InAl3As4 (P-43m) / DFT-r2SCAN / rms displacement along one axis at 298 K (In): 0.097 Å / rms displacement along one axis at 298 K (Al): 0.092 Å / rms displacement along one axis at 298 K (As): 0.087 Å
FePt6Zn5 (Immm) / DFT-r2SCAN / bulk modulus: 200 GPa
La2Pd4Ga3Bi (P-4m2) / DFT-r2SCAN / states at the Fermi level per eV per atom of its element (La 5d): 0.82 / states at the Fermi level per eV per atom of its element (La 4f): 0.080 / states at the Fermi level per eV per atom of its element (Pd 4d): 0.24 / states at the Fermi level per eV per atom of its element (Ga 4s): 0.070 / states at the Fermi level per eV per atom of its element (Ga 4p): 0.63 / states at the Fermi level per eV per atom of its element (Bi 6s): 0.038
LaRhSi2 (Cmcm) / DFT-r2SCAN / percent change of axes for 1 percent of volume (a): 0.42 / percent change of axes for 1 percent of volume (b): 0.23 / percent change of axes for 1 percent of volume (c): 0.35
AgBi6O4(AsO4)4 (P-1) / r2SCAN shifted to the HSE06 gap / refractive index at 589 nm (at 49° from a): 2.23 / refractive index at 589 nm (nearly perpendicular to the ab plane): 2.47 / refractive index at 589 nm (at 28° from b): 2.51
TiNbO4 (I41md) / PBEsol+U (remark: without LO-TO splitting) / highest zone-center phonon: 809 cm⁻¹
Ta2Ga2O2BrCl7 (P1) / DFT-HSE06 / calculated band gap: 2.52 eV
Rb2Ag2ThO4 (C2/m) / DFT-PBEsol / calculated band gap: 2.17 eV